First-principles data

- CuSbO₃F (space group P1̄), 300 K: r2SCAN meta-GGA lattice thermal conductivity 7.6 W/(m·K), isotopically pure κ_ph 7.7 W/(m·K), κ_L at 100 nm grain size 4.9 W/(m·K), lattice contribution to the thermal diffusivity 2.9 mm²/s, volumetric heat capacity at constant volume 2.64 MJ/(m³ K), heat-capacity-weighted phonon–phonon linewidth in per cent of frequency 1.9